Computed values

Crystal; Symmetry; Case; Method; Result
RbLi2OsCl8; P-1; -; r2SCAN+rVV10 shifted to the HSE06 gap; "refractive index extrapolated to infinite wavelength 2.11; electronic part of the relative permittivity (εel) 4.45; refractive index at a wavelength of 589 nm 2.29; birefringence in the long-wavelength limit 0.099; birefringence at a wavelength of 589 nm 1.045; direct-transition absorption onset at α = 1 × 10⁴ cm⁻¹ 1.65 eV"
BaPdHfSe3; Cmcm; -; r2SCAN meta-GGA; "electron effective mass along a 0.23 m0; electron effective mass along the c axis 1.1 m0; electron effective mass along b 6.6 m0"
Ga3Se2S; P3m1; +1.5% biaxial strain in the (0001) plane; HSE06+D3; "calculated smallest direct gap 1.584 eV; harmonic mean of the directional hole effective masses 0.404 m0; elastic strain energy 3.913 meV/atom; mean in-plane stress σ∥ (positive = tensile) 1.825 GPa"
In5P3S3; Pmm2; -; HSE06 hybrid DFT; calculated band gap 1.7 eV